Simulation summary

Crystal  Symmetry  Theory  Result
CdMgTe2  P3m1  r²SCAN  unit cell volume (4 atoms) 138.0 Å³; volume per atom 34.51 Å³
Mg2SiTe3Se  #8  r²SCAN  unit cell volume 458.3 Å³; number of atoms in the cell 14